First-principles data

- YHf$_4$Mn$_5$ [P4/mmm]: PBEsol+DMFT electronic specific-heat coefficient γ 91.75 mJ/(mol K²)
- AuInPd [F-43m]: PBEsol+DMFT electronic specific-heat coefficient γ 2.742 mJ/(mol K²)
- Zr2Mn2GaGeC2 [P-6m2], 1 + 1 superlattice: PBEsol+DMFT electronic specific-heat coefficient γ 47.432 mJ/(mol K²)
- PtCoSn [C2/m], on the lattice of PtCoGa: PBEsol+DMFT electronic specific-heat coefficient γ 9.087 mJ/(mol K²)
- ScWV4 [F-43m]: PBEsol+DMFT electronic specific-heat coefficient γ 43.296 mJ/(mol K²)
- MnB4 [Pnnm], (010) surface, 13.3 Å film: PBEsol+DMFT electronic specific-heat coefficient γ 8.250 mJ/(mol K²)
- Sc3VCo4 [R-3m], on the lattice of Sc3VRu4: PBEsol+DMFT electronic specific-heat coefficient γ 56.784 mJ/(mol K²)
- Zr$_2$Cr$_2$AlC$_3$ [P6$_3$/mmc], fixed Ti$_2$Cr$_2$AlC$_3$ cell: PBEsol+DMFT electronic specific-heat coefficient γ 13.368 mJ/(mol K²)
- Pt5Ni2 [I4/mmm], +1.5% uniaxial strain along [110]: PBEsol+DMFT electronic specific-heat coefficient γ 41.055 mJ/(mol K²)
- CrNi$_3$ [Pmmm]: PBEsol+DMFT electronic specific-heat coefficient γ 25.336 mJ/(mol K²)
- VPd$_6$In [P4/mmm]: PBEsol+DMFT electronic specific-heat coefficient γ 30.864 mJ/(mol K²)
- Sc3Ti3FeBiSb [P-6]: PBEsol+DMFT electronic specific-heat coefficient γ 47.286 mJ/(mol K²)
- Nb$_2$W$_2$C$_3$ [C2/m]: PBEsol+DMFT electronic specific-heat coefficient γ 6.818 mJ/(mol K²)
- NiSc [Pm-3m]: PBEsol+DMFT electronic specific-heat coefficient γ 3.670 mJ/(mol K²)
- Zr$_2$TaNbGe$_2$ [Immm], under biaxial strain of -3% in the (001) plane: PBEsol+DMFT electronic specific-heat coefficient γ 6.042 mJ/(mol K²)
- PdSnTe$_2$ [R-3m]: PBEsol+DMFT electronic specific-heat coefficient γ 5.164 mJ/(mol K²)